{"compound": "TiLa₂SrO₆", "space_group": "#148", "method": "r2SCAN", "formation enthalpy [eV/atom]": -3.5}
{"compound": "MgNi2H3", "space_group": "Cmce", "method": "r2SCAN", "shear modulus [GPa]": 63.3, "E-modulus [GPa]": 163, "Poisson's ratio σ": 0.29, "density [g/cm^3]": 5.30, "bulk modulus of elasticity [GPa]": 126, "A_U": 0.19}
{"compound": "GaPd₂Sc₄", "space_group": "#166", "method": "r2SCAN", "Ga quadrupolar coupling constant C_Q (absolute value) [MHz]": 6.41, "highest zero-field quadrupole resonance frequency of the Ga nuclei [MHz]": 3.21}
{"compound": "Gd2TiO5", "space_group": "Pnma", "system": "(001) surface, ending in O over Gd, from the bulk band edges", "method": "r2SCAN", "E_vac − E_CBM [eV]": 2.1}